Calculated properties

Q: What does DFT (r2SCAN) give for Y₂Ir₂Zn [C2/c, #15]?
A: The energy above hull is 23 meV/atom, the cohesive energy is 5.61 eV/atom, the states at Fermi level is 0.38 per eV per atom, the unenhanced Sommerfeld coefficient is 4.45 mJ/(mol K²), the density is 10.32 g/cm³ and the formation energy with spin-orbit coupling is -0.808 eV/atom.

Q: What does PBEsol+DMFT give for Cu₂CrSe₄ [P4̄2m, #111]?
A: The electronic heat capacity coefficient γ is 1.883 mJ/(mol K²).

Q: What does DFT (r2SCAN) give for CsH₂PO₃ [P2₁/c, #14]?
A: The vibrational entropy (50 K) is 31.5 J/(mol K), the vibrational entropy (100 K) is 69.3 J/(mol K), the vibrational entropy (200 K) is 120.4 J/(mol K), the vibrational entropy (298 K) is 156.8 J/(mol K), the vibrational entropy (600 K) is 238.7 J/(mol K) and the vibrational entropy (1000 K) is 311.5 J/(mol K).

Task: estimate the DFT (r2SCAN) result for ScMo [Imma, #74].
Answer: energy above hull 67 meV/atom, cohesive energy 4.76 eV/atom, states at Fermi level 0.98 per eV per atom, unenhanced Sommerfeld coefficient 4.64 mJ/(mol K²) and density 6.10 g/cm³

Task: estimate the PBEsol+DMFT result for PrRhNiGeSb [P4/nmm, #129].
Answer: electronic heat capacity coefficient γ 6.795 mJ/(mol K²)

Task: estimate the DFT (r2SCAN) result for BaSrAg₂As₂ [P3̄m1, #164].
Answer: lowest optical phonon at the zone centre (negative if imaginary) 65.93 cm⁻¹, mean linear thermal expansion coefficient at 300 K 14.99 10⁻⁶/K, thermal expansion coefficient across the c axis at 300 K 14.31 10⁻⁶/K, thermal expansion coefficient along the c axis at 300 K 16.35 10⁻⁶/K, mean Grüneisen parameter at 300 K 1.486 and heat capacity at constant pressure at 300 K 148.80 J/(mol K)

Q: What does PBEsol+DMFT give for V₂TiMoS₈ [Pmm2, #25]?
A: The electronic heat capacity coefficient γ is 35.20 mJ/(mol K²).

Task: estimate the r²SCAN+rVV10 result for CaAuBi [F-43m].
Answer: energy above hull 0.0 meV/atom, cohesive energy 3.65 eV/atom, states at Fermi level 0.09 per eV per atom, unenhanced Sommerfeld coefficient 0.63 mJ/(mol K²), density 9.15 g/cm³ and formation energy with spin-orbit coupling -0.782 eV/atom

Q: What does DFT (r2SCAN) give for MgCd₂O₃ [P3̄m1, #164]?
A: The vibrational entropy (50 K) is 9.0 J/(mol K), the vibrational entropy (100 K) is 35.4 J/(mol K), the vibrational entropy (200 K) is 93.6 J/(mol K), the vibrational entropy (298 K) is 140.4 J/(mol K), the vibrational entropy (600 K) is 236.4 J/(mol K) and the vibrational entropy (1000 K) is 310.8 J/(mol K).

Q: What does r²SCAN+rVV10 give for CdZnTe₂ [Cm, #8]?
A: The isochoric heat capacity (50 K) is 47.6 J/(mol K), the isochoric heat capacity (100 K) is 78.0 J/(mol K), the isochoric heat capacity (200 K) is 93.6 J/(mol K), the isochoric heat capacity (298 K) is 96.8 J/(mol K), the isochoric heat capacity (600 K) is 99.2 J/(mol K) and the isochoric heat capacity (1000 K) is 99.6 J/(mol K).

Q: What does DFT (r2SCAN) give for HfZrCoCu [F-43m]?
A: The energy above hull is 72 meV/atom, the cohesive energy is 5.38 eV/atom, the states at Fermi level is 0.60 per eV per atom, the unenhanced Sommerfeld coefficient is 5.60 mJ/(mol K²), the density is 9.78 g/cm³ and the formation energy with spin-orbit coupling is -0.220 eV/atom.

Task: estimate the r²SCAN+DMFT at 600 K with a fixed double counting result for Y3Ni3Ga8 [Cm].
Answer: magnetic ions' share of the states at the poorer edge of the gap by DMFT, taken as 0 if there is no gap or a wide band sets it 0.00 % and electronic heat capacity coefficient by DMFT 15.7 mJ/(mol K²)